{"compound": "sodium cobalt iron selenide (Na₂Co₃Fe₃Se₆)", "space_group": "#143", "method": "DFT (r2SCAN)", "cell volume V (Z = 2) [Å³]": 538.2, "volume per atom [Å³]": 19.22}
{"compound": "silver plutonium fluoride (Ag₄PuF₁₀)", "space_group": "#87", "method": "r²SCAN+U", "cell volume V (30 atoms) [Å³]": 421.8}
{"compound": "CuAl₂O₄ spinel", "method": "r²SCAN+U", "cell volume V [Å³]": 523.0, "number of formula units Z": 8}
{"compound": "cadmium mercury zinc telluride (CdHg₃Zn₄Te₈)", "space_group": "#156", "method": "DFT-PBEsol", "cell volume V (16 atoms) [Å³]": 497.5, "volume per atom [Å³]": 31.10}
{"compound": "intermetallic NiCu₃InBi", "space_group": "#156", "method": "DFT-PBEsol", "cell volume V (Z = 1) [Å³]": 96.58}
{"compound": "InSb", "space_group": "P42/mnm", "method": "DFT (r2SCAN)", "cell volume V [Å³]": 297.8, "number of formula units Z": 4}
{"compound": "Cd₄SSeTe₂", "space_group": "#121", "method": "PBEsol+D3(BJ)+U", "cell volume V (16 atoms) [Å³]": 466.7}
{"compound": "intermetallic Pt₃CuAl₂", "space_group": "#156", "method": "DFT (r2SCAN)", "cell volume V (Z = 1) [Å³]": 88.00}